Task: estimate the DFT-r2SCAN result for CaMnHf₂Se₆ (P3̄1m, trigonal).
Answer: net moment 0.00 μB/atom

Q: What does DFT-r2SCAN give for mullite-type Bi₂Ga₂Al₂O₉ (remark: without LO-TO splitting)?
A: The top optical phonon is 929 cm-1.

Task: estimate the DFT-PBEsol result for a sheet of ReOF2 (C2/m) (1 layer) (remark: doubtful).
Answer: work function 7.00 eV

Q: What does r2SCAN with HSE06 band edges give for interstitial N in baddeleyite-type NbON (P21/c) (in equilibrium with the phases into which the crystal would decompose) (remark: further charges may be stable)?
A: The formation energy with Fermi level in mid gap is 4.61 eV.

Q: What does r2SCAN+U give for Ag3NiF7 (C2/m)?
A: The energy above hull is 55 meV/atom and the density is 5.80 g/cm³.

Q: What does PET-OMat-S (machine-learned potential) give for Nb₂Fe₃Sn₂ (R3m, rhombohedral) (remark: without LO-TO splitting)?
A: The top optical phonon is 265 cm-1.

Q: What does r2SCAN+U shifted to the HSE06 gap give for CsMgTiF₆ (Imma, orthorhombic)?
A: The onset of direct absorption at 1 per μm is 5.34 eV, the calculated onset above band gap is 2.11 eV, the onset of direct absorption at 10 per μm is 8.09 eV, the direct absorption at 589 nm is 0.00 per μm and the efficiency of an ideal solar cell 0.5 μm thick by direct absorption is 0.2 %.

Q: What does DFT-r2SCAN give for RuRhZnSi (F4̄3m, cubic)?
A: The electrons per atom (filled shells, Ru 4d) is 7.7, the band centre from the Fermi level (filled shells, Ru 4d) is -2.42 eV, the electrons per atom (filled shells, Rh 4d) is 8.5, the band centre from the Fermi level (filled shells, Rh 4d) is -3.01 eV, the electrons per atom (filled shells, Zn 3d) is 9.9 and the band centre from the Fermi level (filled shells, Zn 3d) is -7.45 eV.

Task: estimate the DFT-HSE06 result for Ta₂Ru₃Al (P4/mmm, tetragonal).
Answer: density of states within about 0.2 eV of the Fermi level 0.516 states/eV per atom, shear modulus (Hill average) 109.6 GPa, Young's modulus (Hill average) 288.3 GPa, elastic constant C11 367.5 GPa, elastic constant C12 205.2 GPa and elastic constant C13 194.4 GPa

Q: What does Stillinger-Weber (force field) give for HgZn3S2Se2 (Pm) (+3% uniaxial strain along [100], other dimensions held)?
A: The lowest optical phonon at the zone centre (negative if imaginary) is 63.31 cm⁻¹.

Task: estimate the r2SCAN+rVV10 result for BaS₃ (P4̄2₁m, tetragonal) (at 600 kelvin).
Answer: lattice thermal conductivity (a) 1.2 W/(m K), lattice thermal conductivity (b) 1.2 W/(m K) and lattice thermal conductivity (c) 1.1 W/(m K)

Task: estimate the MACE-MPA-0 (machine-learned potential) result for V₂WMoSi₄ (Pmm2, orthorhombic).
Answer: lowest optical phonon at the zone centre (negative if imaginary) -160.9 cm⁻¹

Q: What does r2SCAN+rVV10 shifted to the HSE06 gap give for C24H30Dy2O18P6 (P-1)?
A: The refractive index at 589 nm (at 28° from c) is 1.62, the refractive index at 589 nm (at 54° from b) is 1.72 and the refractive index at 589 nm (another way at 54° from b) is 1.83.

Q: What does DFT-r2SCAN give for LaPd5Ag2 (I4/mmm)?
A: The permittivity at 633 nm (ε1) is -1.1 and the permittivity at 633 nm (ε2) is 24.

Q: What does HSE06 with spin–orbit coupling give for K4CdAs2 (R-3m)?
A: The undoped Seebeck coefficient (900 K) is -637 μV/K.

Q: What does DFT-r2SCAN give for Ag2CuSn (P4/mmm)?
A: The energy of formation is 0.12 eV/atom.

Q: What does r2SCAN+rVV10 give for ZnSnAs₂ (R3m, rhombohedral)?
A: The colour CIELAB (L*) is 67, the colour CIELAB (a*) is 1, the colour CIELAB (b*) is 0.00 and the colour CIELAB (C*) is 1.

Task: estimate the DFT-r2SCAN result for Ti₃PtAl₂C (Fd3̄m, cubic).
Answer: quadrupole coupling size (Al) 0.776 MHz, highest NQR line (Al) 0.233 MHz, field gradient Vzz (C) -0.42 ×10²¹ V/m² and field gradient's asymmetry (C) 0.00

Q: What does DFT-r2SCAN give for Ti₄In (Immm, orthorhombic)?
A: The nearest neighbours (Ti–Ti) is 2.74 Å and the nearest neighbours (In–In) is 2.98 Å.

Q: What does DFT-PBEsol give for a neutral molybdenum-on-germanium antisite (MoGe) (site 3 of 3) in Mo₄Ge₃Si₅ (P4mm, tetragonal) (supercell size: 48 atoms)?
A: The density of states within about 0.4 eV of the Fermi level is 0.256 states/eV per atom.

Task: estimate the r2SCAN+rVV10 shifted to the HSE06 gap result for SmHoCl₃ (C2/m, monoclinic) (remark: 4f levels left out).
Answer: calculated onset above band gap 0.15 eV, onset of direct absorption at 10 per μm 1.48 eV and efficiency of an ideal solar cell 0.5 μm thick by direct absorption 28.5 %

Q: What does r2SCAN+rVV10 give for a (001)-oriented surface of Ba₄TeSe₂S (Imma, orthorhombic) (top layer Ba₂TeSe, then Ba₂SeS, from the bulk band edges)?
A: The surface electron affinity is 2.76 eV.

Q: What does DFT-r2SCAN give for Ba₆PdPtIn (P312, trigonal)?
A: The colour CIELAB (L*) is 79, the colour CIELAB (a*) is 0.00, the colour CIELAB (b*) is 26 and the colour CIELAB (C*) is 26.

Q: What does r2SCAN+rVV10 give for K₃LiCe₃S₈ (R3̄m, rhombohedral)?
A: The hole mass (in the ab plane) is 2.0 m_e and the hole mass (along c) is 4.6 m_e.